r2SCAN+SOC gives Ag2Ba2AsP [P-6m2] (remark: The undoped crystal's own electrons and holes change the coefficient by 10 μV/K or more up to 10¹⁸ per cm³ at 600 K and up to 10¹⁹ at 900 K, and the second set's often at heavier doping and lower temperature too. Those values hang on the gap, and on giving electrons and holes the same relaxation time. r2SCAN usually makes a gap too narrow. HSE06 gives these bands a gap of 0.74 eV) an undoped conductivity σ divided by scattering time τ at room temperature of 0.00038 ×10¹⁸ per Ω m s, an undoped conductivity σ divided by scattering time τ at 600 K of 0.099 ×10¹⁸ per Ω m s and an undoped conductivity σ divided by scattering time τ at 900 K of 0.84 ×10¹⁸ per Ω m s.
r2SCAN+SOC predicts that CuLa2SbS5 [Ima2] has an undoped conductivity σ divided by scattering time τ at 900 K of 0.00028 ×10¹⁸ per Ω m s.
r2SCAN+SOC predicts that Cu4SiP8 [I41/a] (remark: The undoped crystal's own electrons and holes change the coefficient by 10 μV/K or more up to 10¹⁸ per cm³ at 900 K, and the second set's often at heavier doping and lower temperature too. Those values hang on the gap, and on giving electrons and holes the same relaxation time. r2SCAN usually makes a gap too narrow. HSE06 gives these bands a gap of 1.91 eV) has an intrinsic a-axis conductivity normalised by the relaxation time τ at 900 K of 0.0035 ×10¹⁸ per Ω m s and a ratio of c-axis electrical conductivity to relaxation time at 900 K without doping of 0.0034 ×10¹⁸ per Ω m s.
HSE06+SOC gives Ge3TeSe2 [P21/m] a lowest principal conductivity over scattering time at room temperature without doping of 0.00027 ×10¹⁸ per Ω m s, a lowest principal conductivity over scattering time at 600 K without doping of 0.037 ×10¹⁸ per Ω m s and a lowest principal conductivity over scattering time at 900 K without doping of 0.22 ×10¹⁸ per Ω m s.